K2AcPuTe4 [P2/m] by r2SCAN+rVV10 → Pu-projected spin moment magnitude from a calculation with spin-orbit coupling 4.81 Bohr magnetons
Ti4Ru3Ga [P4/mmm] by r²SCAN → volume 15 Å³/atom
Ba2ZnGa3Ge4 [P-4m2] by r²SCAN → occupation n_4p per Ga atom 2.2, normalized first moment of the occupied Ga 4p projected density of states about EF -4.33 eV, occupation n_4s per Ge atom 1.5, normalized first moment of the occupied Ge 4s projected density of states about EF -8.51 eV, occupation n_4p per Ge atom 3.1, normalized first moment of the occupied Ge 4p projected density of states about EF -3.12 eV
KHS [R3m], (11-20) surface, 9.8 Å film by HISS → calculated energy gap 4.5 eV
2D heterostructure WSi2N4/ZnPS3 by HSE06 with r2SCAN's spin-orbit shift → calculated bandgap of ZnPS3 3.43 eV, calculated bandgap of WSi2N4 2.73 eV
monoclinic gallium(III) selenide, As_Se by the study of a defect (r2SCAN, along one configuration coordinate) → Huang–Rhys parameter S of the defect center 24.5, room-temperature linewidth of the acceptor emission band 0.37 eV
Ti6RuTe2 [P-62m] by r²SCAN → bulk modulus K 130 GPa
MnAu9Cu2 [P4/mmm], at a pressure of 15 GPa by OFR2 → electronic DOS in a window of about ±0.4 eV centered on the Fermi energy 0.342 states/eV per atom, spin polarization around the Fermi energy -25.55 %, maximum atom-resolved spin moment 4.096 Bohr magnetons
C17H10AgF5N4O2 [P-1], V_N, 2i site at (0.32, 0.88, 0.52) by r2SCAN+rVV10 with HSE06 band edges → number of singly occupied orbitals in the 0 charge state 1, number of singly occupied orbitals in the -1 charge state 0.00
ZnGa2Se2S2 [P1] by r²SCAN → principal component of the electric field gradient at the zinc site 1.00 ×10²¹ V/m², EFG asymmetry parameter η at the Zn site 0.26, magnitude of e²qQ/h at the Zn site 2.96 MHz, frequency of the uppermost Zn NQR line 0.877 MHz
FeCoGa [I4mm], (110) slab, top layer FeCoGa, then FeCoGa by r²SCAN → surface energy γ 1.6 J m-2
BiZn2O2(PO4) [Pnma] by r²SCAN → ΔEf -1.9 eV per atom
antifluorite K2ReBr6 [Fm-3m] by HSE → electronic contribution to the dielectric constant 3.59, refraction index 1.90, n_max − n_min 0.000, sub-bandgap reflectance 0.096, electronic polarizability αe 30.2 Å³ per formula unit
LaCoF7 [P21/c] by r2SCAN+U → occupation n_5d per La atom 0.8, occupied La 5d band center relative to the valence band maximum -2.40 eV, occupation n_4f per La atom 0.2, occupied La 4f band center relative to the valence band maximum -1.57 eV, occupation n_3d per Co atom 6.6, occupied Co 3d band center relative to the valence band maximum -3.49 eV
Hf3Ru4P4 [Immm] by r²SCAN → ε2^inter(0.5 eV) 50, ε2^inter(0.75 eV) 27, ε2^inter(1 eV) 23, ε2^inter(1.25 eV) 24, ε2^inter(1.5 eV) 24, ε2^inter(2 eV) 20
Ba2Sr3CaTe6 [C2/m] by r2SCAN+rVV10 → single-crystal elastic constant C11 80.3 GPa, single-crystal elastic constant C12 11.8 GPa, single-crystal elastic constant C13 14.0 GPa, single-crystal elastic constant C22 62.7 GPa, single-crystal elastic constant C23 32.2 GPa, single-crystal elastic constant C33 61.0 GPa